Calculated properties

tetragonal rutile SnO2, Co substituting for Sn (Co_Sn) by r²SCAN with HSE06 band edges (remark: further charges may be stable) => unpaired electron count at charge +1 2, unpaired electron count at charge 0 1
forsterite (Mg2SiO4), Si self-interstitial (Si_i) by r²SCAN with HSE06 band edges (remark: further charges may be stable) => unpaired electron count at charge +4 0.00, unpaired electron count at charge +3 1, unpaired electron count at charge +2 0.00, unpaired electron count at charge +1 1, unpaired electron count at charge 0 0.00
monoclinic Zn4O(AsO4)2 (P21/c, monoclinic), Zn-on-As antisite defect (Zn_As), Wyck. 4e, frac. coords [0.34, 0.5, 0.73] by r²SCAN with HSE06 band edges => unpaired electron count at charge +2 1, unpaired electron count at charge +1 0.00, unpaired electron count at charge 0 1, unpaired electron count at charge -1 0.00, unpaired electron count at charge -2 1, unpaired electron count at charge -3 0.00
rhombohedral KLaS2 (R-3m, rhombohedral), S vacancy (V_S) by r²SCAN+rVV10 with HSE06 band edges (remark: further charges may be stable) => unpaired electron count at charge +2 0.00, unpaired electron count at charge +1 1, unpaired electron count at charge 0 0.00
tetragonal Sr2GaSbO6 (I4/m, tetragonal), Fe substituting for Ga (Fe_Ga) by r²SCAN with HSE06 band edges => unpaired electron count at charge +2 3, unpaired electron count at charge +1 4, unpaired electron count at charge 0 5
trigonal BaCu2SnS4 (P3121, trigonal), Sn vacancy (V_Sn) by r²SCAN with HSE06 band edges => unpaired electron count at charge +2 0.00, unpaired electron count at charge +1 1, unpaired electron count at charge -1 1, unpaired electron count at charge -2 0.00
monoclinic Ba2Si3O8 (P21/c, monoclinic), La substituting for Ba (La_Ba), Wyck. 4e, frac. coords [0.08, 0.23, 0.11] by r²SCAN with HSE06 band edges (remark: further charges may be stable) => unpaired electron count at charge +1 0.00, unpaired electron count at charge 0 1
orthorhombic Si2(CN2)N2 (Aea2, orthorhombic), interstitial Fe (Fe_i) by r²SCAN with HSE06 band edges => unpaired electron count at charge +2 4, unpaired electron count at charge +1 3, unpaired electron count at charge 0 2, unpaired electron count at charge -1 3, unpaired electron count at charge -2 2, unpaired electron count at charge -3 1
MgCdTe2 (I-42d), In on Cd's site by r²SCAN+rVV10 with HSE06 band edges => unpaired electron count at charge +1 0.00, unpaired electron count at charge 0 1, unpaired electron count at charge -1 0.00
Zn2GeSiN4 (P21), Co on Zn's site, site 2a at 0.08 0 0.37 by r²SCAN with HSE06 band edges => unpaired electron count at charge +1 4, unpaired electron count at charge 0 3, unpaired electron count at charge -1 2
trigonal InSiO3 (P-31m, trigonal), C substituting for O (C_O) by r²SCAN with HSE06 band edges => unpaired electron count at charge +4 0.00, unpaired electron count at charge +2 0.00, unpaired electron count at charge 0 0.00, unpaired electron count at charge -1 1, unpaired electron count at charge -2 0.00
tetragonal AgCuCdSiTe4 (I-4, tetragonal), Te vacancy (V_Te) by r²SCAN+rVV10 with HSE06 band edges => unpaired electron count at charge 0 0.00, unpaired electron count at charge -1 1, unpaired electron count at charge -2 0.00